Computed values

Compound, Symmetry, Theory, Result
Ce-Hf-Ni compound CeHfNi₂, Amm2, r2SCAN meta-GGA, bulk modulus 119 GPa
Fe-Ni-Zn compound Fe₄Ni₇Zn, P1̄, r2SCAN + spin-orbit coupling, spin magnetisation 1.39 T
Mg-Ti-Rh-Ga compound Mg₂TiRh₄Ga, P4/mmm, r2SCAN meta-GGA, permittivity at 633 nm (ε1) 4.2; permittivity at 633 nm (ε2) 20
Sc-Ag-Zn compound ScAg₂Zn₉, R3̄m, r2SCAN meta-GGA, elastic constant (C11) 170 GPa; elastic constant (C12) 66.2 GPa; elastic constant (C13) 54.7 GPa; elastic constant (C33) 176 GPa; elastic constant (C44) 38.1 GPa; elastic constant (C14) 8.0 GPa
Hf-Ta-In compound Hf₂TaIn, P4/mmm, r2SCAN meta-GGA, mean Bader charge (Hf) 0.88 e; mean Bader charge (Ta) -0.78 e; mean Bader charge (In) -0.98 e
vanadium aluminum carbide (V₁₂Al₃C₈), P6₃/mcm, r2SCAN meta-GGA, interband ε2 (0.5 eV) 65; interband ε2 (0.75 eV) 36; interband ε2 (1 eV) 26; interband ε2 (1.25 eV) 29; interband ε2 (1.5 eV) 27; interband ε2 (2 eV) 23
titanium tantalum vanadium oxide (TiTaVO₆), I4₁md, r2SCAN+U, energy above competing phases 6 meV/atom
cerium nickel rhodium arsenide (CeNiRhAs₂), P4/nmm, r2SCAN meta-GGA, largest atomic moment 0.91 μB; magnetisation 0.04 T; size of the spin polarisation at Fermi level 34 %; lead of parallel spins over the best other order -89 meV per magnetic atom